First-principles data

Sc6Ge2SbSe3 [#12]; r2SCAN meta-GGA (remark: metallic, and in good metals electrons carry most of the heat); B/G 1.53; vl 5.44 km/s; transverse sound velocity 3.22 km/s; mean sound velocity vm 3.56 km/s; ΘD 381 K; minimal lattice thermal conductivity (k_min) 0.85 W/(m·K)
orthorhombic perovskite lanthanum scandium oxide, point defect Sc_La; r2SCAN with HSE06 band edges; E(+1/0) - E_VBM 0.67 eV; E_CBM - E(+1/0) 5.18 eV; E(0/−1) - E_VBM 5.29 eV; E_CBM - E(0/−1) 0.56 eV
RbSrF3 [P4/mbm]; r2SCAN meta-GGA; occupation n_4p per Rb atom 6.0; normalized first moment of the occupied Rb 4p projected density of states about the VBM -7.20 eV; occupation n_2p per F atom 5.8; normalized first moment of the occupied F 2p projected density of states about the VBM -0.49 eV
Ba2YbSbO6 [Fm-3m], (110) surface, ending in 2 O over Ba2YbSbO2; r2SCAN meta-GGA; surface energy per unit area 1.59 J/m^2
Zr5Si3O [#193]; r2SCAN meta-GGA; V/N 16.8 Å³ per atom
Sr4Al6O12Se [I-43m]; r2SCAN meta-GGA; occupation n_3p per Al atom 0.7; normalized first moment of the occupied Al 3p projected density of states about the VBM -3.64 eV; occupation n_2p per O atom 5.3; normalized first moment of the occupied O 2p projected density of states about the VBM -2.72 eV; occupation n_4p per Se atom 5.4; normalized first moment of the occupied Se 4p projected density of states about the VBM -0.04 eV
amorphous O-Si (33.3 at.% Si, balance O), point defect Zr_Si; HSE06 hybrid DFT (remark: this method failed its lab check; a learned potential made the glass; HSE06 spreads holes too much in silica); site-to-site spread (1σ) of the (+1/0) transition level above the valence band maximum 0.24 eV; site-to-site spread (1σ) of the (0/-1) transition level above the valence band maximum 0.14 eV
TiSc2Ag2S6 [#162], holes; r2SCAN + SOC (remark: The undoped crystal's own electrons and holes change the coefficient by 10 μV/K or more up to 10¹⁸ per cm³ at 600 K and up to 10¹⁹ at 900 K, and the second set's often at heavier doping and lower temperature too. Those values hang on the gap, and on giving electrons and holes the same relaxation time. r2SCAN usually makes a gap too narrow. HSE06 gives these bands a gap of 1.23 eV); Seebeck coefficient α for a doping density of 1e+18/cm³ at 900 K 280 μV K⁻¹; Seebeck coefficient α for a doping density of 1e+19/cm³ at 900 K 439 μV K⁻¹; Seebeck coefficient α for a doping density of 1e+20/cm³ at 900 K 325 μV K⁻¹; Seebeck coefficient α for a doping density of 1e+21/cm³ at 900 K 140 μV K⁻¹
Sn2ZnMgO6 [#44]; HSE06 hybrid DFT; computed Eg 2.63 eV
Ir2CoMn [#123]; r2SCAN meta-GGA; enthalpy of formation -0.18 eV/atom
aluminum rubidium sulfate [#164], holes; HSE06 + SOC; Seebeck coefficient α for a doping density of 1e+18/cm³ at 900 K 862 μV K⁻¹; Seebeck coefficient α for a doping density of 1e+19/cm³ at 900 K 663 μV K⁻¹; Seebeck coefficient α for a doping density of 1e+20/cm³ at 900 K 465 μV K⁻¹; Seebeck coefficient α for a doping density of 1e+21/cm³ at 900 K 265 μV K⁻¹
zirconium orthogermanate [#88], point defect Ge_Zr, in the growth that favours it most; r2SCAN with HSE06 band edges (remark: further charges may be stable); formation energy in the +2 charge state with the Fermi level at the valence band maximum 0.62 eV; formation energy in the 0 charge state with the Fermi level at the valence band maximum 2.49 eV; formation energy in the -1 charge state with the Fermi level at the valence band maximum 6.45 eV; formation energy in the -2 charge state with the Fermi level at the valence band maximum 9.94 eV
NiCo2Ta [#166]; r2SCAN meta-GGA; V/N 11.8 Å³ per atom
Al7Hf [#225]; r2SCAN meta-GGA; R at λ = 450 nm 68 %; R at λ = 550 nm 73 %; R at λ = 633 nm 81 %; R at λ = 650 nm 81 %
SrLa2Ta2N6 [I4/mmm], at 300 K; r2SCAN meta-GGA; frequency below which phonons contribute 50% of κL 76 cm^-1; frequency below which phonons contribute 90% of κL 380 cm^-1
Ni3Zn2O8 [#186], at 600 K; r2SCAN+U; phononic part of the thermal conductivity for heat flow along the crystallographic a axis 7.9 W/(m·K); lattice contribution to the b-axis thermal conductivity 7.9 W/(m·K); lattice thermal conductivity along the c axis 4.3 W/(m·K)
As2Te5 [#12], electrons; HSE06 + SOC; maximum PF/τ at 300 K 6.8 ×10¹⁰ W/(m K² s); maximum PF/τ at 600 K 20 ×10¹⁰ W/(m K² s); maximum PF/τ at 900 K 35 ×10¹⁰ W/(m K² s)
TmNi2RuBe2 [Cmmm], (221) surface, no spin; r2SCAN meta-GGA; surface energy per unit area 2.29 J/m^2
AlAuY [#62], point defect Pt_Au, 1 in 8; DFT (PBEsol); energy of substitution -0.89 eV
Cu(100) [Fm-3m]/CoF2(100) [P42/mnm]; r2SCAN+rVV10 with HSE06 band edges (remark: this method failed a lab check: a barrier's change between two metals on one substrate); ΦBn 2.54 eV; ΦBp 2.43 eV
Bi2Ca5As [#62]; r2SCAN+rVV10; number of interstitial electrons per formula unit 0.33
amorphous Si-C (14 at.% C, balance Si, 2.431 g/cm3); r2SCAN+rVV10 (remark: a learned potential made the glass; this method failed its lab check; its conductivities tend to be low); Allen-Feldman thermal conductivity at 100 K 0.413 W/(m·K); Allen-Feldman thermal conductivity at 150 K 0.558 W/(m·K); Allen-Feldman thermal conductivity at 200 K 0.643 W/(m·K); Allen-Feldman thermal conductivity at 250 K 0.693 W/(m·K); Allen-Feldman thermal conductivity at 400 K 0.761 W/(m·K); Allen-Feldman thermal conductivity at 500 K 0.779 W/(m·K)
V2NbTaLa2Sr2O12 [#7]; r2SCAN+U; D_calc 6.60 g/cm^3; energy above the lowest-energy combination of other phases 0 meV per atom
Ga3Pd4YSr2 [#115]; r2SCAN meta-GGA (remark: metallic, and in good metals electrons carry most of the heat); B/G 3.80; vl 3.86 km/s; transverse sound velocity 1.70 km/s; mean sound velocity vm 1.92 km/s; ΘD 206 K; minimal lattice thermal conductivity (k_min) 0.52 W/(m·K)
Cu7Rh3 [#12]; r2SCAN meta-GGA; average net Bader charge per Rh atom -0.32 e; average net Bader charge per Cu atom 0.14 e
TiHf3Sc2N6 [#12]; r2SCAN meta-GGA; visible light transmittance of a 10 nm film 75 %; hyperbolic spectral bandwidth Δ(ħω) 0.00 eV; average interband dielectric loss factor ε″ over the 800–2500 nm band 35
CoCaN3 [#12]; HSE06 hybrid DFT; high-frequency relative permittivity 6.52; RI 2.55; birefringence Δn 1.485; electronic zero-frequency reflectivity R(0) 0.191; electronic contribution to the polarizability 11.4 Å³ per formula unit
chromium(III) vanadate [#4]; HSE06 hybrid DFT; magnitude of the largest Cr magnetic moment within atomic spheres 2.40 μB; magnitude of the largest V magnetic moment within atomic spheres 0.11 μB; vs experiment: CrVO4 (CrVO4 type, Cmcm): ordered moment = 2.1 μB (for Cr, neutron diffraction)
YbKO2 [#166], on the lattice of RbYbO2; HSE06+BSE; lowest direct exciton binding energy 0.575 eV; lowest bright exciton energy 4.438 eV; refractive index at 589 nm including excitonic effects 1.924
AlIn2Pd5 [#55]; r2SCAN meta-GGA; computed Eg 0.00 eV
MnNdPO [#129], (101) slab, terminated by P over MnO; r2SCAN meta-GGA; vertical relaxation of surface phosphorus (negative towards the centre of the slab) -0.10 Å
Ni4Ti2HfSb4 [#121], (001) slab, terminated by half a plane of Ni over HfSb2, from the bulk band edges; HSE06 hybrid DFT; E_vac − E_VBM 4.78 eV